First-principles data

| crystal | space group | system | functional | result |
|---|---|---|---|---|
| CaMgB14 | Imma | Ca vacancy, in the growth that favours it most | r²SCAN with HSE06 band edges | defect formation energy of the +2 charge state for EF at the valence band edge 1.12 eV; defect formation energy of the +1 charge state for EF at the valence band edge 0.41 eV; defect formation energy of the 0 charge state for EF at the valence band edge 0.81 eV; defect formation energy of the -1 charge state for EF at the valence band edge 1.53 eV; defect formation energy of the -2 charge state for EF at the valence band edge 2.82 eV |
| TaFeGe | P-62m | - | DFT (r2SCAN) | formation energy -0.3 eV atom⁻¹ |
| As₂Ce₂O₉ | Cmce | - | DFT (r2SCAN) | distance to the convex hull 0.0 meV/atom; cohesive energy Ec 5.44 eV atom⁻¹; D_calc 4.35 g/cc |
| vanadium phosphide V₁₂P₇ | P6̄ | - | DFT (r2SCAN) | shortest V–P bond length 2.32 Å |
| cadmium indium sulfide Cd₃In₂S₆ | R3 | - | r²SCAN+rVV10 | basal-plane hole effective mass 3.2 m_0; hole effective mass along c 0.60 m_0 |
| CuB4O7 | Cmcm | - | r²SCAN+U with independent particles and r²SCAN+U's gap, at 589 nm | optical birefringence at λ = 589 nm (provided ħω is below the direct bandgap) 0.164; index of refraction at λ = 589 nm (if hν is below the direct bandgap) 1.89 |
| cobalt palladium arsenide CoPd₃As₂ | Ibam | - | DFT (r2SCAN) | magnitude of the As quadrupole coupling constant 83.1 MHz; highest As NQR frequency 42.9 MHz |
| As₂Ga₂O₇Sr | Pnma | - | DFT (r2SCAN) | shear elastic modulus 21 GPa; E-modulus 56 GPa |
| Co₂O₇P₂ | C2/m | - | r²SCAN+U+rVV10 | formation energy -2.1 eV atom⁻¹ |
| CeMnNO | Pmc2₁ | - | DFT (r2SCAN) | average volume of cerium atoms by Bader partitioning 18.7 Å³; average volume of manganese atoms by Bader partitioning 12.0 Å³; average volume of oxygen atoms by Bader partitioning 13.6 Å³; average volume of nitrogen atoms by Bader partitioning 13.8 Å³ |
| N₃SiTi₄ | P6₃/mmc | (101̄2) face | DFT (r2SCAN) | surface formation energy 1.9 J m-2 |
| Br₂CdI₂In₂ | C2/m | - | r²SCAN+rVV10 | hole effective mass mh* at 11° from the (100) normal 0.85 m_0; m*h,b 1.1 m_0; hole band mass in a direction inclined at 11° to [001] 1.4 m_0 |